Calculated properties

1. Ni2B [P6_3/mmc, hexagonal]: PBEsol unit-cell volume 53.78 Å³, number of formula units Z 2
2. AgTaWO6 [R3, rhombohedral]: r2SCAN conventional cell volume (hexagonal axes, 27 atoms) 348.0 Å³
3. MgV2O5 [Pmmn, orthorhombic]: r²SCAN+U unit cell volume (16 atoms) 185.3 Å³, volume per atom 11.58 Å³
4. Pd4Au [Fmmm, orthorhombic]: BEEF-vdW volume of the conventional unit cell 326.3 Å³, number of formula units Z 4